ZrIr3B2 (P6/mmm, No. 191); DFT (r2SCAN); magnetic moment 0.00 μB per formula unit
BaEuSi4 (I-4m2); DFT (r2SCAN); total spin moment 0.00 μB per formula unit
MnFePt2Sb2 (P-4m2, No. 115); DFT (r2SCAN); total magnetic moment 8.71 μB per formula unit
GdPd (Cmcm, No. 63); revPBE+D3 (remark: in its own antiferromagnetic order); total spin moment 0.00 μB per formula unit